DFT results

Na4BaSb2 (R-3m), on the lattice of Na4BaAs2 | B3PW91 | calculated direct band gap 2.122 eV
RuHfI6 (P-31m), -0.75% biaxial strain parallel to (0001) | r²SCAN+D3(BJ) | frequency of the lowest Γ-point optical mode (negative values denote imaginary frequencies) -46.21 cm^-1